DFT results

With r²SCAN, we obtain for the O 1s core level of Sr4IrO6 (R-3c) (reference: IrO2, in space group 136) an initial state part of the shift of -1.92 eV.
With r²SCAN, we obtain for the Pd 3d core level of orthorhombic PdS2 (Pbca) (reference: palladium, in space group 225) an initial state part of the shift of 1.25 eV.